ZnO/MgO-doped SnO2 glass (13 mol% ZnO and 10 mol% MgO); DFT (r2SCAN) (remark: a learned potential made the glass); static relative permittivity ε_r 14.233